formula	symmetry	case	theory	result
orthorhombic AgIrMg₄La₂	Amm2	-	r2SCAN meta-GGA	DOS at EF 0.50 per eV per atom
Au5Sn2Sb2	C2/m	-	r²SCAN+rVV10	unscreened intraband plasma energy 4.75 eV; lowest bare plasma energy over all polarisations 3.69 eV; lowest plasmon frequency 11.29 eV; LSPR quality factor −ε′/ε″ (λ = 633 nm) 0.31; percentage of solar radiation absorbed by an opaque slab 34 %; visible light transmittance of a 10 nm film 19 %
tetragonal Co₂LaB₂ (103) surface	I4/mmm	no spin	r²SCAN+rVV10	surface formation energy 2.19 J/m^2
hexagonal InTaSe₂	P6̄m2	-	LAK	volume per atom 25.6 Å^3/atom